First-principles data

[DFT (r2SCAN)] Pd3Zn (P63/mmc): energy above hull = 43 meV/atom, cohesive energy = 3.76 eV/atom, states at Fermi level = 1.15 per eV per atom, unenhanced Sommerfeld coefficient = 10.84 mJ/(mol K²), density = 10.97 g/cm³
[DFT (r2SCAN)] Li5HgCd4 (P4/mmm): energy above hull = 16 meV/atom, cohesive energy = 1.53 eV/atom, states at Fermi level = 0.31 per eV per atom, unenhanced Sommerfeld coefficient = 7.2 mJ/(mol K²), density = 6.38 g/cm³, formation energy with spin-orbit coupling = -0.280 eV/atom
[r2SCAN+U] cobalt chromate (CoCrO4) (I41md): energy above hull = 109 meV/atom, states at Fermi level = 0.22 per eV per atom, unenhanced Sommerfeld coefficient = 3.06 mJ/(mol K²), density = 5.37 g/cm³; vs observed: CoCrO4 (phase not stated): density 4 g/cm³ (298 K)
[DFT (r2SCAN)] SrMgAgAu2 (I-4m2): energy above hull = 25 meV/atom, cohesive energy = 3.21 eV/atom, states at Fermi level = 0.35 per eV per atom, unenhanced Sommerfeld coefficient = 4.15 mJ/(mol K²), density = 8.88 g/cm³, formation energy with spin-orbit coupling = -0.568 eV/atom
[r2SCAN+rVV10] SrRuSb2 (P4/nmm): energy above hull = 79 meV/atom, cohesive energy = 4.18 eV/atom, states at Fermi level = 0.39 per eV per atom, unenhanced Sommerfeld coefficient = 3.72 mJ/(mol K²), density = 6.85 g/cm³, formation energy with spin-orbit coupling = -0.618 eV/atom
[DFT (r2SCAN)] Ti2Ta2NbB6 (Cmmm): energy above hull = 18 meV/atom, cohesive energy = 7.20 eV/atom, states at Fermi level = 0.18 per eV per atom, unenhanced Sommerfeld coefficient = 4.7 mJ/(mol K²), density = 8.95 g/cm³, formation energy with spin-orbit coupling = -0.938 eV/atom
[r2SCAN+U+rVV10] BaCu2MnBr8 (C2/m): energy above hull = 103 meV/atom, states at Fermi level = 0.15 per eV per atom, unenhanced Sommerfeld coefficient = 4.2 mJ/(mol K²), density = 4.45 g/cm³
[DFT (r2SCAN)] Mn3B (Cmcm): energy above hull = 18 meV/atom, cohesive energy = 4.19 eV/atom, states at Fermi level = 0.23 per eV per atom, unenhanced Sommerfeld coefficient = 2.16 mJ/(mol K²), density = 6.77 g/cm³
[DFT (r2SCAN)] La2MgIn2 (C2/m): energy above hull = 35 meV/atom, cohesive energy = 3.43 eV/atom, states at Fermi level = 0.55 per eV per atom, unenhanced Sommerfeld coefficient = 6.50 mJ/(mol K²), density = 5.82 g/cm³
[DFT (r2SCAN)] LaIn2 (Imma): energy above hull = 0.0 meV/atom, cohesive energy = 3.58 eV/atom, states at Fermi level = 0.43 per eV per atom, unenhanced Sommerfeld coefficient = 3.06 mJ/(mol K²), density = 7.17 g/cm³
[DFT (r2SCAN)] Mg3PdCu2 (P-3m1): energy above hull = 46 meV/atom, cohesive energy = 3.12 eV/atom, states at Fermi level = 0.33 per eV per atom, unenhanced Sommerfeld coefficient = 4.62 mJ/(mol K²), density = 5.51 g/cm³
[DFT (r2SCAN)] lithium ytterbium sulfide (LiYbS2) (R-3m): energy above hull = 36 meV/atom, cohesive energy = 4.27 eV/atom, states at Fermi level = 0.44 per eV per atom, unenhanced Sommerfeld coefficient = 4.12 mJ/(mol K²), density = 5.15 g/cm³, formation energy with spin-orbit coupling = -1.916 eV/atom
[DFT (r2SCAN)] Sr3Ir4Zn2 (C2/m): energy above hull = 58 meV/atom, cohesive energy = 4.41 eV/atom, states at Fermi level = 0.64 per eV per atom, unenhanced Sommerfeld coefficient = 13.59 mJ/(mol K²), density = 9.44 g/cm³, formation energy with spin-orbit coupling = -0.311 eV/atom
[r2SCAN+rVV10] RbBeCrTe3 (Cmcm): energy above hull = 14 meV/atom, cohesive energy = 3.33 eV/atom, states at Fermi level = 0.14 per eV per atom, unenhanced Sommerfeld coefficient = 1.98 mJ/(mol K²), density = 5.11 g/cm³, formation energy with spin-orbit coupling = -0.665 eV/atom
[DFT (r2SCAN)] YHgTl (P-3m1): energy above hull = 14 meV/atom, cohesive energy = 2.65 eV/atom, states at Fermi level = 0.17 per eV per atom, unenhanced Sommerfeld coefficient = 1.23 mJ/(mol K²), density = 10.61 g/cm³, formation energy with spin-orbit coupling = -0.502 eV/atom
[DFT (r2SCAN)] Ta5Sn2Si (I4/mcm): energy above hull = 50 meV/atom, cohesive energy = 6.59 eV/atom, states at Fermi level = 0.43 per eV per atom, unenhanced Sommerfeld coefficient = 8.08 mJ/(mol K²), density = 13.62 g/cm³, formation energy with spin-orbit coupling = -0.236 eV/atom
[DFT (r2SCAN)] Lu2RuRh (Fm-3m): energy above hull = 0.0 meV/atom, cohesive energy = 5.86 eV/atom, states at Fermi level = 0.43 per eV per atom, unenhanced Sommerfeld coefficient = 4.08 mJ/(mol K²), density = 12.57 g/cm³
[DFT (r2SCAN)] CaTi2S4 (P-1): energy above hull = 52 meV/atom, cohesive energy = 5.15 eV/atom, states at Fermi level = 0.20 per eV per atom, unenhanced Sommerfeld coefficient = 3.36 mJ/(mol K²), density = 3.08 g/cm³
[DFT (r2SCAN)] ScNiPb (P-62m): energy above hull = 23 meV/atom, cohesive energy = 4.25 eV/atom, states at Fermi level = 0.29 per eV per atom, unenhanced Sommerfeld coefficient = 2.04 mJ/(mol K²), density = 9.32 g/cm³, formation energy with spin-orbit coupling = -0.424 eV/atom
[r2SCAN+rVV10] La3CuN (P4/mbm): energy above hull = 75 meV/atom, cohesive energy = 4.97 eV/atom, states at Fermi level = 0.70 per eV per atom, unenhanced Sommerfeld coefficient = 8.30 mJ/(mol K²), density = 6.66 g/cm³
[DFT (r2SCAN)] Zr2V4Si3C3 (C2/c): energy above hull = 44 meV/atom, cohesive energy = 6.29 eV/atom, states at Fermi level = 0.67 per eV per atom, unenhanced Sommerfeld coefficient = 18.8 mJ/(mol K²), density = 5.67 g/cm³
[DFT (r2SCAN)] CaAg2Al (R-3m): energy above hull = 51 meV/atom, cohesive energy = 3.10 eV/atom, states at Fermi level = 0.39 per eV per atom, unenhanced Sommerfeld coefficient = 3.68 mJ/(mol K²), density = 5.30 g/cm³
[DFT (r2SCAN)] LaZn2Ga4 (Cmmm): energy above hull = 101 meV/atom, cohesive energy = 2.93 eV/atom, states at Fermi level = 0.34 per eV per atom, unenhanced Sommerfeld coefficient = 5.67 mJ/(mol K²), density = 6.81 g/cm³
[r2SCAN+rVV10] SrLa3Y2Te6 (C2/m): energy above hull = 35 meV/atom, cohesive energy = 4.95 eV/atom, states at Fermi level = 0.61 per eV per atom, unenhanced Sommerfeld coefficient = 17.3 mJ/(mol K²), density = 6.19 g/cm³, formation energy with spin-orbit coupling = -1.745 eV/atom